Computed values

HfTaCoSi2 (#119) by r²SCAN → unit cell volume 156.0 Å³, number of atoms in the cell 10
tin carbide (#187) by r²SCAN → unit cell volume 28.82 Å³, number of formula units Z 1
KSrTaSe4 (#11) by r2SCAN+rVV10 → unit cell volume 434.8 Å³, number of atoms in the cell 14
Pb2CdO2I2 (#12) by rVV10 → unit cell volume 368.5 Å³, number of atoms in the cell 14
Cu4ZrO4 (#1) by r²SCAN → unit cell volume (Z = 8) 795.6 Å³
Ge2ZrSnO6 (Fm-3m) by MACE-MPA-0 (machine-learned potential) → unit cell volume (40 atoms) 550.1 Å³
Al3InP3Sb (#25) by r²SCAN → unit cell volume (8 atoms) 190.4 Å³
Ba2AuAs (#160) by r2SCAN+rVV10 → unit cell volume (hexagonal axes, 12 atoms) 446.3 Å³
ZrSi3O8 (#10) by MACE-MPA-0 (machine-learned potential) → unit cell volume (12 atoms) 110.7 Å³, volume per atom 9.225 Å³
BaSbTe3 (#19) by r2SCAN+rVV10 → unit cell volume 1422 Å³, number of formula units Z 8
KYHfTiO6 (F-43m) by MACE-MPA-0 (machine-learned potential) → unit cell volume 508.8 Å³, number of formula units Z 4
Ti2Ge (#166) by GGA-PBE → unit cell volume (hexagonal axes) 165.1 Å³, number of formula units Z 3, volume per atom 18.34 Å³
Ba5SrZrO8 (#71) by rigid-ion Morse (force field) → unit cell volume (Z = 2) 615.3 Å³, volume per atom 20.51 Å³
La4Y6PdPt3 (#1) by PET-OMat-S (machine-learned potential) → unit cell volume 398.9 Å³, number of formula units Z 1
3R delafossite CuYO2 by GGA-PBEsol → unit cell volume (hexagonal axes, Z = 3) 180.8 Å³, volume per atom 15.07 Å³
Sr2RhAs (#11) by r2SCAN+rVV10 → unit cell volume (8 atoms) 215.2 Å³
Lu3Pd3Bi2As (#189) by r²SCAN → unit cell volume (9 atoms) 191.4 Å³, volume per atom 21.27 Å³
Al4NAs3 (#38) by SevenNet-l3i5 (machine-learned potential) → unit cell volume 312.5 Å³, number of atoms in the cell 16
V2CoB2 (#127) by r²SCAN → unit cell volume (10 atoms) 93.00 Å³
C17H19NO2 (P21) by r2SCAN+rVV10 → unit cell volume (Z = 2) 649.7 Å³
AgBTeSe (I212121) by r²SCAN → unit cell volume 344.9 Å³, number of formula units Z 4
Y6Sc2O (#225) by r²SCAN → unit cell volume (36 atoms) 979.8 Å³, volume per atom 27.22 Å³
InB4N3As2 (#8) by r2SCAN+D3(BJ) → unit cell volume 277.5 Å³, number of atoms in the cell 20, volume per atom 13.88 Å³
α-cuprous aluminum tetrachloride by HSE06 → unit cell volume (Z = 2) 320.0 Å³, volume per atom 26.67 Å³
AsOF (#33) by r2SCAN+D3(BJ) → unit cell volume 200.4 Å³, number of formula units Z 4, volume per atom 16.70 Å³
K2MnCl4Br2 (#139) by GGA-PBEsol → unit cell volume (Z = 2) 469.1 Å³, volume per atom 26.06 Å³
Al3BAs3Sb (#38) by MACE-MPA-0 (machine-learned potential) → unit cell volume (16 atoms) 355.3 Å³, volume per atom 22.21 Å³
SrHf2Pt2 (I4/mmm) by LDA → unit cell volume (10 atoms) 222.4 Å³
Pt2SeBr2 (I-4m2) by r2SCAN+D4 → unit cell volume 246.1 Å³, number of formula units Z 2
HfZrRuN3 (#156) by PET-OMat-S (machine-learned potential) → unit cell volume (Z = 1) 66.44 Å³
CaMgIn2Al (#119) by GGA-PBEsol → unit cell volume 244.8 Å³, number of formula units Z 2
MgMnSi (#129) by GGA-PBEsol → unit cell volume (6 atoms) 90.65 Å³